Crystal; Symmetry; Method; Result
PdTl2Br5Cl; I4mm; r2SCAN meta-GGA; "cell volume 534.3 Å³; number of atoms in the cell 18; volume per atom 29.68 Å³"
MgO2Zn; Cmmm; rigid-ion Morse (force field); "unit-cell volume 198.0 Å³; number of atoms in the cell 16"
Ge3P8Si3; Pm; DFT (PBEsol); "unit cell volume 294.5 Å³; number of formula units Z 1"
AlBiS3; R3c; PET-OMAD-S (machine-learned potential); volume of the unit cell (hexagonal axes, 30 atoms) 628.8 Å³
zinc blende AlP; F-43m; r2SCAN meta-GGA; "volume of the unit cell 164.5 Å³; number of formula units Z 4"
BaAgCuSe2; Cmme; DFT-LDA; "unit-cell volume 449.2 Å³; number of formula units Z 4; volume per atom 22.46 Å³"
BaGeLi2S4; I-42m; r2SCAN meta-GGA; "cell volume 361.8 Å³; number of atoms in the cell 16"
Ni5Si2; C2/c; r2SCAN meta-GGA; unit cell volume (28 atoms) 305.2 Å³